DFT results

Task: estimate the r2SCAN meta-GGA result for tetragonal ordered CuIn$_{0.5}$Al$_{0.5}$S$_2$ (I-4).
Answer: elastic modulus c$_{16}$ -0.7 GPa

Task: estimate the r2SCAN meta-GGA result for LaSc2S4 (Cmcm).
Answer: elastic modulus c$_{44}$ 37.4 GPa, elastic modulus c$_{55}$ 51.0 GPa and elastic modulus c$_{66}$ 65.6 GPa